PBEsol+DMFT run on NbS6TiV (space group Cm), uniaxial ε_[010] = -2.25%, ε⊥ = 0 finished: electronic heat capacity coefficient = 23.265 mJ/(mol K²)
PBEsol+DMFT run on Ge3LaNi(100) surface (space group I4mm), 8.7 Å thick film finished: electronic heat capacity coefficient = 3.580 mJ/(mol K²)